K5 O3 Rb1 [#129] was studied in PBEsol, where its D$_{calc}$ equals 2.83 g/cm³.